Computed values

DFT (r2SCAN) gives MnPd4Te (C2/m) a cell volume per atom of 16.1 Å³ per atom.

r2SCAN+rVV10 predicts that triclinic RuCu2NaCl8 (No. 2) has a cell volume per atom of 22.1 Å³ per atom.

hybrid DFT (HSE06) predicts that tetragonal Al3AuPr (No. 107) has a cell volume per atom of 20.3 Å³ per atom.

LDA+U predicts that rhombohedral Zn3BeTeS3 (No. 160) (Cm site ordering, fraction of unlike pairs = 50%) has a cell volume per atom of 18.7 Å³ per atom.